GaCd2CuS4 (#82), fixed CuHg2GaS4 cell / PET-OMAD-S (machine-learned potential) / wavenumber of the lowest-lying optical phonon at the Brillouin zone centre (negative if imaginary): 62.55 cm-1
Pd2TiMg (#225) / SevenNet-0 (machine-learned potential) / wavenumber of the lowest-lying optical phonon at the Brillouin zone centre (negative if imaginary): 34.87 cm-1
Pt2Si (diplatinum silicide) (#189) / r²SCAN / wavenumber of the lowest-lying optical phonon at the Brillouin zone centre (negative if imaginary): -44.63 cm-1
Al3B2P3As2 (#160), biaxial ε_∥ = +1.5%, (0001) plane / HSE06 / wavenumber of the lowest-lying optical phonon at the Brillouin zone centre (negative if imaginary): 71.04 cm-1